r2SCAN + spin-orbit coupling run on Ni4PtY [Cmmm] finished: hardness parameter κ = 3.49, theoretical maximum energy product = 12 kJ/m³, spin magnetization = 0.25 T
r2SCAN + spin-orbit coupling run on AgAlNi6 [P4/mmm] finished: hardness parameter κ = 1.83, theoretical maximum energy product = 25 kJ/m³, spin magnetization = 0.36 T